Computed values

Q: What does the learned potential PET-MAD, at its own relaxed structure and not DFT's give for P5N5Te (P2_1/c)?
A: The volume in a learned potential, at its own relaxed structure is 17.34 Å³ per atom, the formation energy in a learned potential, at its own relaxed structures is -0.189 eV per atom and the energy above rivals in a learned potential, at its own relaxed structures is 107 meV per atom.